DFT results

Calculations on Sc2FeGa (P4/mmm) with r2SCAN yield an energy above hull (E_hull) of 123 meV atom⁻¹, an E_coh of 4.23 eV per atom, a DOS(EF) of 0.72 per eV per atom, a γ_band of 6.80 mJ/(mol K²) and a ρ_calc of 5.05 g/cm^3.